Q: What does DFT (r2SCAN) give for BaSrZr₂O₆ (I4̄2m)?
A: The volume of the conventional unit cell is 287.8 Å³ and the number of atoms in the cell is 20.

Task: estimate the GAM result for SrRu₂Ga₅ (C2/m).
Answer: unit cell volume 301.0 Å³ and number of atoms in the cell 16

Task: estimate the DFT (PBEsol) result for KLiTaNbO₆ (R3).
Answer: volume of the unit cell (hexagonal axes) 367.9 Å³, number of atoms in the cell 30 and volume per atom 12.26 Å³

Task: estimate the r2SCAN+rVV10 result for Cs₃In₂Sb₂ (Immm).
Answer: cell volume V (Z = 2) 622.2 Å³ and volume per atom 44.44 Å³

Task: estimate the DFT (PBE) result for NiAg (P6̄m2).
Answer: unit-cell volume 28.78 Å³ and number of formula units Z 1

Q: What does optB88-vdW give for Sn5S2SeTe2 (I4mm)?
A: The unit cell volume is 617.5 Å³ and the number of formula units Z is 2.

Task: estimate the rVV10 result for K₂Bi₂O₂SSe (P4mm).
Answer: volume of the unit cell 177.0 Å³, number of formula units Z 1 and volume per atom 22.13 Å³

Q: What does PET-OMat-S (machine-learned potential) give for InGa₄P₂Sb₃ (R3m)?
A: The volume of the unit cell (hexagonal axes) is 821.9 Å³ and the number of atoms in the cell is 30.

Task: estimate the hybrid DFT (HSE06) result for Pt₃In (I4/mmm).
Answer: conventional cell volume (Z = 2) 129.8 Å³

Q: What does BEEF-vdW give for V₂TaNbC₄ (Pmmm)?
A: The cell volume is 82.27 Å³ and the number of formula units Z is 1.

Task: estimate the DFT (r2SCAN) result for Ba₂CuSi (Amm2).
Answer: volume of the unit cell (8 atoms) 248.4 Å³ and volume per atom 31.05 Å³

Q: What does DFT (PBE) give for ZrMnAs (Pnma)?
A: The conventional cell volume is 193.0 Å³ and the number of formula units Z is 4.